DFT (r2SCAN) run on RhPdZnIn [F-43m] finished: energy above the convex hull = 36 meV per atom, cohesive energy of the solid = 3.87 eV per atom, Fermi-level density of states = 0.53 per eV per atom, unrenormalized Sommerfeld coefficient γ_0 = 5.04 mJ/(mol K²), theoretical density = 10.57 g/cc